Calculated properties

HfMoN [P4/nmm] by DFT (r2SCAN) -> average DOS within approximately ±0.2 eV of the Fermi level 0.358 states/eV per atom, Drude plasma energy ħω_p averaged over directions 4.994 eV, ωp (basal plane) 5.244 eV, Drude plasma frequency for light polarized along c 4.452 eV, direction-averaged resistivity scaling figure of merit (ρ0λ) 12.80 10⁻¹⁶ Ω m², (ρλ)_ab 11.92 10⁻¹⁶ Ω m²
RhCo2Ni2Al5 [P4/mmm] by optB88-vdW -> average DOS within approximately ±0.2 eV of the Fermi level 0.510 states/eV per atom
GeSb [Fm-3m] by LAK -> average DOS within approximately ±0.2 eV of the Fermi level 0.475 states/eV per atom